monoclinic Zn2NiTeO6 in C2/c, no. 15 was studied in r2SCAN+U (remark: elastically unstable), where its elastic stiffness constant C11 equals 262 GPa, its elastic stiffness constant C12 equals 90.9 GPa, its elastic stiffness constant C13 equals 89.1 GPa, its elastic stiffness constant C22 equals 266 GPa, its elastic stiffness constant C23 equals 107 GPa and its elastic stiffness constant C33 equals 248 GPa.

monoclinic calcium zirconium titanium arsenide Ca2ZrTiAs4 in P2/m, no. 10 was studied in r²SCAN, where its elastic stiffness constant C44 equals 62.9 GPa, its elastic stiffness constant C55 equals 62.2 GPa, its elastic stiffness constant C66 equals 49.9 GPa, its elastic stiffness constant C15 equals -20.7 GPa, its elastic stiffness constant C25 equals 20.9 GPa and its elastic stiffness constant C35 equals 0.1 GPa.

Within r²SCAN, orthorhombic TlBa2LaCu2O7 in Pmm2, no. 25 is found to have an elastic stiffness constant C44 of 45.2 GPa, an elastic stiffness constant C55 of 69.9 GPa and an elastic stiffness constant C66 of 50.4 GPa.

Within r²SCAN, orthorhombic PdCu5 intermetallic in Cmmm, no. 65 is found to have an elastic stiffness constant C11 of 210 GPa, an elastic stiffness constant C12 of 145 GPa, an elastic stiffness constant C13 of 146 GPa, an elastic stiffness constant C22 of 202 GPa, an elastic stiffness constant C23 of 152 GPa and an elastic stiffness constant C33 of 206 GPa.